Simulation summary

HfTaC (space group P3m1)
functional: GGA-PBEsol
density: 14.08 g/cm³
mean distance to the nearest neighbour: 2.209 Å
lattice constant a: 3.153 Å
lattice constant c: 5.089 Å
mean distance from the Ta site to its 3 nearest neighbours: 2.184 Å

TlI2 (space group P-3m1)
functional: r2SCAN+rVV10
density: 6.56 g/cm³
cohesive energy: 2.13 eV/atom
states at Fermi level: 0.832 per eV per atom

Se2S3Cl2 (space group C2)
functional: r2SCAN+D4
density: 2.81 g/cm³
energy above competing phases: 97 meV/atom

Gd2Ir6Be11 (space group R-3m)
functional: r²SCAN
density: 11.30 g/cm³
cohesive energy: 5.41 eV/atom
states at Fermi level: 0.13 per eV per atom

Mg3V2O5 (space group C2/m)
functional: r2SCAN+U
density: 4.41 g/cm³
energy above competing phases: 2 meV/atom

SrGa3Si3 (space group Pm-3n)
functional: r²SCAN
density: 3.92 g/cm³
energy above competing phases: 233 meV/atom
cohesive energy: 3.55 eV/atom
states at Fermi level: 0.24 per eV per atom

Nb6PbSb (space group Pm-3)
functional: r²SCAN
density: 9.79 g/cm³
energy above competing phases: 12 meV/atom
cohesive energy: 5.66 eV/atom
states at Fermi level: 0.95 per eV per atom

SrGaSi (space group P-6m2)
functional: r²SCAN
density: 4.30 g/cm³
cohesive energy: 3.65 eV/atom
states at Fermi level: 0.32 per eV per atom